According to r²SCAN, Sr2LaFe3O9 (space group P-3m1) (remark: other calculations of this phase find no net moment) has a total spin moment per formula unit of 12.05 μB. At the r2SCAN+rVV10 level, BiVSiO6 (space group P-1) shows a net moment of 0.00 μB/formula unit. At the r²SCAN level, SrNbO2 (space group I4/mmm) shows a magnetic moment of 0.03 μB per formula unit. According to MGGAC, MnPt5 (space group P4/mmm) (remark: not the ground state) has a magnetic moment of 4.84 μB per formula unit. At the r²SCAN level, Na2Li2IrO4 (space group C2/m) shows a magnetic moment of 1.00 μB/formula unit. At the r²SCAN level, CaGa2N2 (space group P6_3/mmc) shows a M_tot per f.u. of 0.00 μB. According to r²SCAN, NbVO5 (space group P42/m) has a total magnetic moment of 0.00 μB per formula unit. At the HSE06 level, AgHg2AlS4 (space group I-42m) shows a magnetic moment of 0.00 μB/formula unit. According to r2SCAN+rVV10, Zn2GeSe4 (space group I-42m) has a net moment of 0.00 μB/formula unit. At the r²SCAN level, Th2Rh2Pb (space group P4/mbm) shows a magnetic moment of 0.00 μB per formula unit. At the r2SCAN+rVV10 level, Hf3CuGa3 (space group C2/m) shows a magnetic moment of 0.00 μB per formula unit. According to LDA, Pd2TeSe6 (space group R-3) has a total magnetic moment of 0.00 μB/formula unit.